| formula | symmetry | functional | vibrational contribution to the free energy at 50 K [meV atom⁻¹] | vibrational contribution to the free energy at 100 K [meV atom⁻¹] | vibrational contribution to the free energy at 200 K [meV atom⁻¹] | vibrational contribution to the free energy at 298 K [meV atom⁻¹] | vibrational contribution to the free energy at 600 K [meV atom⁻¹] | vibrational contribution to the free energy at 1000 K [meV atom⁻¹] |
|---|---|---|---|---|---|---|---|---|
| LiCaGaF6 | P-31c | r²SCAN | 55 | 53 | 43 | 24 | -72 | -256 |